Calculated properties

Q: What does DFT-PBE give for BeB₄ (space group Fmm2)?
A: The unit-cell volume is 131.6 Å³ and the number of formula units Z is 4.

Q: What does r2SCAN+rVV10 give for gamma-GeSe (space group P63mc)?
A: The unit-cell volume is 189.7 Å³, the number of atoms in the cell is 8 and the volume per atom is 23.71 Å³.

Task: estimate the DFT-r2SCAN result for MoTiB (space group Cmcm).
Answer: unit-cell volume 145.9 Å³ and number of formula units Z 4

Task: estimate the r2SCAN+U result for ilmenite-type TiCoO₃.
Answer: unit-cell volume (hexagonal axes) 310.5 Å³ and number of atoms in the cell 30

Q: What does PET-OMat-S (machine-learned potential) give for PtTe₂ (space group P3̄m1)?
A: The unit-cell volume is 78.19 Å³, the number of formula units Z is 1 and the volume per atom is 26.06 Å³.

Q: What does TM give for In₂CuAuTe₄ (space group I4̄2m)?
A: The unit-cell volume (Z = 2) is 495.7 Å³.

Task: estimate the DFT-r2SCAN result for Pd₃HfMg₂ (space group P4/mmm).
Answer: unit-cell volume (6 atoms) 101.0 Å³ and volume per atom 16.83 Å³

Task: estimate the r2SCAN+SOC result for AlZn₄Zr₅ (space group P4/mmm).
Answer: unit-cell volume (Z = 1) 185.2 Å³

Q: What does DFT-PBEsol give for InO (space group I4/mmm)?
A: The unit-cell volume is 145.4 Å³ and the number of formula units Z is 4.

Q: What does DFT-PBEsol give for TaCu5Al4 (space group P4/mmm)?
A: The unit-cell volume is 131.6 Å³ and the number of formula units Z is 1.

Q: What does HSE12s give for ScAu2Ga4 (space group R-3m)?
A: The unit-cell volume (hexagonal axes) is 380.3 Å³ and the number of formula units Z is 3.

Task: estimate the DFT-HSE06 result for BiTlLiK (space group R3m).
Answer: unit-cell volume (hexagonal axes) 410.9 Å³ and number of atoms in the cell 12

Task: estimate the DFT-PBEsol result for ordered Ga₀.₈Al₀.₂P (space group R3m).
Answer: unit-cell volume (hexagonal axes) 604.8 Å³ and number of atoms in the cell 30

Q: What does r2SCAN+U give for RuFeCaO₄ (space group P6₃mc)?
A: The unit-cell volume is 162.3 Å³, the number of formula units Z is 2 and the volume per atom is 11.59 Å³.

Q: What does DFT-r2SCAN give for Ta₄NbHf₃Ge₄ (space group Amm2)?
A: The unit-cell volume is 431.4 Å³, the number of atoms in the cell is 24 and the volume per atom is 17.98 Å³.

Task: estimate the DFT-PBEsol result for HfNb3N4 (space group P-6m2).
Answer: unit-cell volume (Z = 1) 85.02 Å³